First-principles data

NbW in No. 129 by r2SCAN meta-GGA → ΔE_hull 10 meV atom⁻¹, cohesive energy Ec 7.25 eV per atom, density of states at the Fermi level 0.56 per eV per atom, bare linear specific-heat coefficient γb 2.64 mJ/(mol K²), crystallographic density Dx 13.69 g/cm³, formation enthalpy with spin-orbit coupling -0.037 eV per atom
Ir₃Co₄ in No. 139 by PBEsol+DMFT → γel 96.32 mJ/(mol K²)